Ag₆In₂Sn in P1̄ by r2SCAN → Ag 4d partial density of states at the Fermi level per eV per Ag atom 0.043, In 5s partial density of states at the Fermi level per eV per In atom 0.092, In 5p partial density of states at the Fermi level per eV per In atom 0.38, Sn 5s partial density of states at the Fermi level per eV per Sn atom 0.087, Sn 5p partial density of states at the Fermi level per eV per Sn atom 0.41
Ca2CuSn in P4/mmm by r2SCAN → Ca 3d partial density of states at the Fermi level per eV per Ca atom 0.40, Cu 3d partial density of states at the Fermi level per eV per Cu atom 0.041, Sn 5s partial density of states at the Fermi level per eV per Sn atom 0.040, Sn 5p partial density of states at the Fermi level per eV per Sn atom 0.38
TiVGeC in P3̄m1 by r2SCAN → Ti 3d partial density of states at the Fermi level per eV per Ti atom 0.44, V 3d partial density of states at the Fermi level per eV per V atom 0.72, Ge 4s partial density of states at the Fermi level per eV per Ge atom 0.015, Ge 4p partial density of states at the Fermi level per eV per Ge atom 0.17, C 2p partial density of states at the Fermi level per eV per C atom 0.045
La₂Pd₃AgSi₄ in P4̄m2 by r2SCAN → La 5d partial density of states at the Fermi level per eV per La atom 0.59, La 4f partial density of states at the Fermi level per eV per La atom 0.083, Pd 4d partial density of states at the Fermi level per eV per Pd atom 0.20, Ag 4d partial density of states at the Fermi level per eV per Ag atom 0.090, Si 3p partial density of states at the Fermi level per eV per Si atom 0.37
La3AuAl3Ge2 in P-62m by r2SCAN → La 5d partial density of states at the Fermi level per eV per La atom 0.64, La 4f partial density of states at the Fermi level per eV per La atom 0.083, Au 5d partial density of states at the Fermi level per eV per Au atom 0.19, Al 3p partial density of states at the Fermi level per eV per Al atom 0.33, Ge 4s partial density of states at the Fermi level per eV per Ge atom 0.030, Ge 4p partial density of states at the Fermi level per eV per Ge atom 0.26
Y₃As₂S in Immm by r2SCAN → Y 4d partial density of states at the Fermi level per eV per Y atom 0.40, As 4s partial density of states at the Fermi level per eV per As atom 0.002, As 4p partial density of states at the Fermi level per eV per As atom 0.078, S 3p partial density of states at the Fermi level per eV per S atom 0.049
CaIn₂GaSn in Cmcm by r2SCAN → Ca 3d partial density of states at the Fermi level per eV per Ca atom 0.32, In 5s partial density of states at the Fermi level per eV per In atom 0.064, In 5p partial density of states at the Fermi level per eV per In atom 0.34, Ga 4s partial density of states at the Fermi level per eV per Ga atom 0.13, Ga 4p partial density of states at the Fermi level per eV per Ga atom 0.25, Sn 5s partial density of states at the Fermi level per eV per Sn atom 0.059
LuAuGe in P6₃mc by r2SCAN → Lu 5d partial density of states at the Fermi level per eV per Lu atom 0.18, Lu 4f partial density of states at the Fermi level per eV per Lu atom 0.00, Au 5d partial density of states at the Fermi level per eV per Au atom 0.036, Ge 4s partial density of states at the Fermi level per eV per Ge atom 0.009, Ge 4p partial density of states at the Fermi level per eV per Ge atom 0.050
RhPtZnAl in P4mm by r2SCAN → Rh 4d partial density of states at the Fermi level per eV per Rh atom 0.37, Pt 5d partial density of states at the Fermi level per eV per Pt atom 0.25, Zn 3d partial density of states at the Fermi level per eV per Zn atom 0.008, Al 3p partial density of states at the Fermi level per eV per Al atom 0.20
Mn₃Rh₁₃ in Amm2 by r2SCAN → Mn 3d partial density of states at the Fermi level per eV per Mn atom 0.55, Rh 4d partial density of states at the Fermi level per eV per Rh atom 1.26
Ca₃Mg₇Ga₄ in C2/m by r2SCAN → Ca 3d partial density of states at the Fermi level per eV per Ca atom 0.46, Ga 4s partial density of states at the Fermi level per eV per Ga atom 0.020, Ga 4p partial density of states at the Fermi level per eV per Ga atom 0.74
Sr₂AlS₈O₂₈ in P2₁/c by r2SCAN → Sr 4d partial density of states at the Fermi level per eV per Sr atom 0.007, Al 3p partial density of states at the Fermi level per eV per Al atom 0.00, S 3p partial density of states at the Fermi level per eV per S atom 0.001, O 2p partial density of states at the Fermi level per eV per O atom 0.30